Simulation summary

r2SCAN gives Ba3RhSe5 [P63/mcm] a magnetic moment of 0.00 μB per formula unit.
r2SCAN+rVV10 gives Mg$_4$SiS$_6$ [Cc] a magnetic moment of 0.00 μB/formula unit.
PBEsol predicts that FeBiI [Pmn2$_1$] (remark: another spin order may be lower) has a magnetic moment of 1.65 μB/formula unit.
r2SCAN predicts that PbBiO$_2$Br (lead bismuth oxybromide) [I4mm] has a net moment of 0.00 μB per formula unit.
r2SCAN gives RhNi4 [I4/m] a net magnetic moment of 3.96 μB per formula unit.
r2SCAN predicts that Hf$_4$Nb$_2$N$_5$ [R$\bar{3}$m] has a total magnetic moment of 0.00 μB per formula unit.
r2SCAN predicts that Sc$_3$OsBe$_3$Si$_2$ [P$\bar{6}$2m] has a magnetic moment of 0.00 μB/formula unit.
r2SCAN predicts that BaNb$_2$O$_6$ (barium metaniobate) [Pbam] has a total magnetic moment of 0.00 μB per formula unit.
r2SCAN predicts that Li$_4$PtAg$_4$Sn$_3$ [P31m] has a total magnetic moment per formula unit of 0.00 μB.
r2SCAN predicts that CuBO$_2$ [I$\bar{4}$2d] has a magnetic moment per formula unit of 0.00 μB.
r2SCAN predicts that CaCO$_3$ (calcium carbonate) [P6$_3$22] has a total magnetic moment of 0.00 μB/formula unit.
r2SCAN+U predicts that KVSi$_2$O$_6$ [C2/c] has a net moment of 2.0 μB per formula unit.
r2SCAN+rVV10 gives Cs3Pd3In5 [P-6m2] a net moment per formula unit of 0.00 μB.
r2SCAN+U gives Rb$_2$CrO$_4$ (rubidium chromate) [Pnma] a net magnetic moment per formula unit of 0.00 μB.
r2SCAN+rVV10 gives LiGa$_4$As$_3$Te$_2$ [I$\bar{4}$m2] a magnetic moment of 0.00 μB/formula unit.
optPBE-vdW predicts that TiBr$_2$I [Ama2] has a total spin moment of 0.16 μB per formula unit.
PBEsol predicts that VHg$_2$ [I4/mmm] has a net magnetic moment of 0.00 μB/formula unit.
r2SCAN+rVV10 gives TiBr$_2$Cl [P$\bar{1}$] a magnetic moment per formula unit of 0.00 μB.
PBE+U predicts that V$_2$MnGaO$_6$ [R3] (remark: another spin order may be lower) has a net magnetic moment per formula unit of 8.0 μB.
r2SCAN gives CaMnZnP$_2$ [P2$_1$/c] a total spin moment of 0.00 μB/formula unit.
r2SCAN predicts that Zr$_2$ZnAs [P2$_1$/m] has a magnetic moment of 0.00 μB per formula unit.
r2SCAN gives Cs$_2$PdCl$_6$ (cesium hexachloropalladate(IV)) [Fm$\bar{3}$m] a magnetic moment of 0.00 μB per formula unit.
r2SCAN predicts that ZrGa2 [Imma] has a magnetic moment of 0.00 μB per formula unit.
r2SCAN gives Y$_5$Re$_2$O$_{12}$ [C2/m] a net moment per formula unit of 1.00 μB.
r2SCAN+rVV10 gives stannite Cu2HgGeTe4 [I-42m] a total spin moment of 0.00 μB/formula unit.
r2SCAN+rVV10 predicts that Rb$_2$HgS$_2$ [Pa$\bar{3}$] has a total spin moment per formula unit of 0.00 μB.
LDA predicts that stannite-type copper manganese tin sulfide (remark: other calculations of this phase find no net moment) has a magnetic moment of 4.79 μB per formula unit.
r2SCAN+U+rVV10 gives MnGa$_2$I$_6$Cl$_2$ [C2/m] a total magnetic moment per formula unit of 0.00 μB.
r2SCAN gives Be$_{32}$Se$_{31}$Br [P$\bar{4}$3m] a total magnetic moment of 0.00 μB/formula unit.
r2SCAN+U+rVV10 gives LiVF$_6$ [R3] a net moment of 0.00 μB per formula unit.
rSCAN predicts that IrCo$_2$ [Immm] has a net magnetic moment per formula unit of 0.00 μB.
PBEsol gives LiZr$_3$NiPt$_2$AlSn$_2$ [Imm2] a net moment of 0.00 μB/formula unit.